First-principles data

Q: What does r2SCAN shifted to the HSE06 gap give for K3AgF4 (space group I4/mmm)?
A: The direct absorption onset at α = 1 μm⁻¹ is 5.18 eV, the computed excess of the optical onset over the energy gap is 0.80 eV, the direct absorption onset at α = 10 μm⁻¹ is 6.70 eV, the direct contribution to the absorption coefficient at 589 nm is 0.00 per μm and the ideal solar cell efficiency η (thickness L = 0.5 μm, direct absorption) is 0.0 %.

Q: What does PBEsol give for orthorhombic BaCuLiO$_2$ (space group #74) ((1,1) superlattice)?
A: The effective mass of electrons is 0.49 mₑ.